Li8 S1 Se3 (Pm$\bar{3}$m, cubic) / r2SCAN+rVV10 (remark: doubtful: it includes the strain energy of another functional's geometry) / energy of mixing from Li2S and Li2Se in the Fm-3m structure 4.738 meV/atom